Computed values

| Compound | Space group | System | Functional | Remark | Result | expt. |
|---|---|---|---|---|---|---|
| Ge2TeSe3 | P-3m1 | - | hybrid DFT (HSE06) | - | average DOS within approximately ±0.4 eV of the Fermi level 0.459 states/eV per atom | - |
| Na2TbDyTe4 | P2/m | - | hybrid DFT (HSE06) | 4f levels left out | calculated VBM–CBM gap 1.75 eV | - |
| HfMnRh2 | P4/mmm | - | DFT (r2SCAN) | - | mean Hf Bader volume 12.4 Å³; mean Mn Bader volume 11.5 Å³; mean Rh Bader volume 19.2 Å³ | - |
| Li2PbVCl6 | R3 | - | r²SCAN+U | - | effective mass of electrons in the (001) plane 2.1 m_0; effective electron mass in the c direction 2.2 m_0 | - |
| Ca2Ga1.286Al0.714O5 | Ima2 | configurationally random alloy | DFT (r2SCAN) | - | average Ga–O nearest-neighbor distance 1.94 Å; average Al–O nearest-neighbor distance 1.87 Å | - |
| Zn4TeSe2S | I-42m | - | DFT (r2SCAN) | - | band-gap shift per unit pressure 65.6 meV/GPa; calculated band gap volume deformation potential -4.17 eV; calculated volume deformation potential of the minimum direct band gap -4.17 eV; incompressibility K 63.5 GPa | - |
| YBiO2Se | I4mm | - | MVS | - | calculated VBM–CBM gap 2.50 eV | - |
| NaZr4S8 | R-3m | - | DFT (r2SCAN) | - | crystal density 3.37 g/cm^3; formation energy ΔE_cp relative to the most competing phases -6 meV per atom; crystal binding energy relative to isolated atoms 5.44 eV/atom; DOS at the Fermi level 0.38 per eV per atom | - |
| KAgYBr6 | C2 | - | r²SCAN+rVV10 | - | formation enthalpy -1.46 eV/atom | - |
| WCrNi14 | P4/mmm | - | r²SCAN + SOC | - | net spin magnetization 0.18 T | - |
| 6R-TaSe2 | R3m | I substituting for Se (site 3 of 4), 1 in 16 | vdW-DF2 | doubtful: it includes the strain energy of another functional's geometry | energy of substitution 0.11 eV | - |
| CaAu2ZnAl2 | P-3m1 | - | DFT (r2SCAN) | - | principal EFG component V_zz at the Ca site -0.77 ×10²¹ V/m²; EFG asymmetry parameter η at the Ca site 0.00; magnitude of the Ca quadrupole coupling constant 0.757 MHz; highest Ca NQR frequency 0.162 MHz; principal EFG component V_zz at the Zn site 1.31 ×10²¹ V/m²; EFG asymmetry parameter η at the Zn site 0.00 | - |
| Y3Mg3N | Fd-3m | - | DFT (r2SCAN) | - | magnetic moment 0.00 μB per atom | - |
| SnBrI3 | P21 | at 1 GPa | r²SCAN+D3(BJ) | doubtful | lowest optical-branch frequency at the BZ center (negative for an imaginary mode) 11.80 cm^-1 | - |
| SiC | Pnnm | - | DFT (r2SCAN) | - | cell parameter a 5.093 Å; b-axis length 5.550 Å; lattice parameter c 3.072 Å; crystal density 3.068 g/cm^3; nearest-neighbor distance averaged over all atoms 1.754 Å | SiC (phase not stated): density 3.22 g/cm³ (298 K) |
| F-43m ZnS(110) on Fm-3m NaI(110), fit 3 | - | - | r²SCAN+rVV10 | - | interfacial work of separation 0.274 J/m²; shortest distance across the interface 2.72 Å; interfacial dipole energy 0.545 eV | - |
| LaSbSiO6 | P-31c | - | hybrid DFT (HSE06) | - | calculated VBM–CBM gap 5.85 eV | - |
| B1 CaPo | - | electron transport | r²SCAN + SOC | The undoped crystal's own electrons and holes change the coefficient by 10 μV/K or more up to 10¹⁸ per cm³ at 900 K, and the second set's often at heavier doping and lower temperature too. Those values hang on the gap, and on giving electrons and holes the same relaxation time. r2SCAN usually makes a gap too narrow. HSE06 gives these bands a gap of 1.21 eV | thermoelectric power (TEP) at 300 K with doping of 1e+18 per cubic centimetre -486 μV K⁻¹; thermoelectric power (TEP) at 300 K with doping of 1e+19 per cubic centimetre -291 μV K⁻¹; thermoelectric power (TEP) at 300 K with doping of 1e+20 per cubic centimetre -118 μV K⁻¹; thermoelectric power (TEP) at 300 K with doping of 1e+21 per cubic centimetre -30 μV K⁻¹ | - |
| stannite Cu2CdSnS4 | I-42m | - | hybrid DFT (HSE06) | - | calculated lowest direct bandgap 1.09 eV | band gap 1.29 eV (stannite, direct) |
| FeBe8Si7As12P4 | P1 | - | DFT (r2SCAN) | - | crystal density 3.80 g/cm^3; formation energy ΔE_cp relative to the most competing phases 54 meV per atom; crystal binding energy relative to isolated atoms 3.89 eV/atom; DOS at the Fermi level 0.06 per eV per atom | - |
| Bi10Se3 | R-3m | - | r²SCAN+rVV10 | - | volume 32.8 Å³/atom | - |
| V4O3F9 | P1 | - | r²SCAN+U | - | formation enthalpy -2.96 eV/atom | - |
| Ba2Sr3LaCa6 | I4mm | - | DFT-PBEsol | - | volume 45.3 Å³/atom | - |
| W3Ge(221) | Pm-3n | - | DFT (r2SCAN) | - | E_surf 2.64 J/m² | - |
| WRh6Sn | P4/mmm | neutral Rh vacancy (next to 8 Rh and 4 Sn), 32-atom cell | DFT (r2SCAN) | - | average DOS within approximately ±0.4 eV of the Fermi level 0.641 states/eV per atom | - |
| LaGaOS2 | Pbcm | F-for-S substitution, 4d (0.34, 0.51, 0.25), growth limit minimizing the defect's ΔH_f | r²SCAN with HSE06 band edges | - | formation energy for E_F in the middle of the band gap 0.86 eV | - |
| TiC(100)–ML arsenene interface | - | - | r²SCAN+rVV10 | - | rigid work of separation 0.634 J/m²; interlayer spacing at the contact 2.76 Å; work function Φ of the contact 4.60 eV; shift of the vacuum level caused by the 2D overlayer -0.292 eV | - |
| a-O45.45Si36.36N18.18 | - | Ti-for-Si substitution, site-averaged | hybrid DFT (HSE06) | this method failed its lab check in oxides; a learned potential made the glass; HSE06 spreads holes too much in silica | (0/−) CTL above the VBM 3.63 eV; (0/−) CTL below the CBM 1.83 eV; (−/2−) CTL above the VBM 5.03 eV; (−/2−) CTL below the CBM 0.42 eV | - |
| Mg6GaAl | P4/mmm | - | hybrid DFT (HSE06) | doubtful: it includes the strain energy of another functional's geometry | formation enthalpy -0.04 eV/atom | - |
| Ba3H2Si2O6 | P-3m1 | - | r²SCAN+rVV10 | - | volume 16.0 Å³/atom | - |
| Bi2Sn3S6 | C2/m | - | hybrid DFT (HSE06) | - | calculated lowest direct bandgap 0.47 eV; calculated energy gap including spin-orbit interaction 0.00 eV | - |
| NbPdSi(100) | Pnma | outermost layer Nb, subsurface Pd | DFT (r2SCAN) | - | Δz of surface Nb (positive away from the slab center) -0.41 Å | - |